First-principles data

Ag7InF12 in R-3, no. 148 / HSE / computed single-spin-channel band gap: 2.98 eV
TiZnInGa in Pmmm, no. 47 / r²SCAN / real part of the dielectric function at 633 nm: 11 / imaginary part of the dielectric function at 633 nm: 27
Sr2Zn15Al2 in R-3m, no. 166 / r²SCAN / magnitude of CQ(Al): 6.93 MHz / highest zero-field quadrupole resonance frequency of the Al nuclei: 2.08 MHz
ScTi2 in P-62m / r²SCAN / mean atomic volume: 19.6 Å3/atom